DFT results

crystal	space group	method	result
orthorhombic SnV2W3	#65	DFT (PBEsol)	unit cell volume 184.7 Å³; number of atoms in the cell 12; volume per atom 15.39 Å³
hexagonal BeLa2Sb2Te	#187	PET-OMat-S (machine-learned potential)	unit cell volume (Z = 1) 233.9 Å³; volume per atom 38.98 Å³
rhombohedral SbTeY2	#166	SCAN	unit cell volume (hexagonal axes) 353.9 Å³; number of formula units Z 3
trigonal B3N2Sb	#156	DFT (PBEsol)	unit cell volume (Z = 1) 59.48 Å³
trigonal BiIrO6Zr	#163	DFT (r2SCAN)	unit cell volume (18 atoms) 243.5 Å³
TaTi2N3	R32	PET-OMat-S (machine-learned potential)	unit cell volume (hexagonal axes) 183.4 Å³; number of formula units Z 3; volume per atom 10.19 Å³
PdTe	Cmcm	HISS+SOC	unit cell volume (Z = 4) 184.4 Å³
Ca7Cu17O24	Pmm2	r2SCAN+U	unit cell volume (48 atoms) 565.0 Å³; volume per atom 11.77 Å³
orthorhombic AlInMg	#74	r2SCAN+SOC	unit cell volume (Z = 4) 267.6 Å³; volume per atom 22.30 Å³
tetragonal Ir2Mg2NbTiZn2	#115	DFT (PBEsol)	unit cell volume (8 atoms) 121.3 Å³; volume per atom 15.17 Å³
hexagonal Cu2SnZr	#194	MACE-MPA-0 (machine-learned potential)	unit cell volume (Z = 2) 136.4 Å³
NiPdSn8	C222	DFT (PBEsol)	unit cell volume 457.5 Å³; number of formula units Z 2
trigonal Ca2Cl2S	#164	r2SCAN+rVV10	unit cell volume 127.2 Å³; number of formula units Z 1
rhombohedral CdHgS7Zn5	#160	r2SCAN+D4	unit cell volume (hexagonal axes) 879.6 Å³; number of atoms in the cell 42
orthorhombic AuLaSSrTe2	#63	DFT (PBEsol)	unit cell volume 669.8 Å³; number of atoms in the cell 24
rhombohedral AsBa2Cl	#166	r2SCAN+rVV10	unit cell volume (hexagonal axes) 430.6 Å³; number of formula units Z 3